First-principles data

tetragonal Sr$_2$MgAg$_3$Sb$_4$ (space group #115), 121Sb Mössbauer spectrum; r2SCAN+rVV10; site-averaged isomer shift δ$_{IS}$ (rel. to InSb): -0.06 mm/s
SrSb5 (space group C2/m), 121Sb Mössbauer spectrum; r2SCAN+rVV10; site-averaged isomer shift δ$_{IS}$ (rel. to InSb): -2.22 mm/s
rhombohedral YSb$_5$O$_{12}$ (space group #166), 121Sb Mössbauer spectrum; r²SCAN; site-averaged isomer shift δ$_{IS}$ (rel. to InSb): 3.39 mm/s